Computed values

formula & space group & theory & unit cell volume (Z = 4) [Å³] \\
\hline
La2W2O9 & P21/c & r2SCAN meta-GGA & 692.1 \\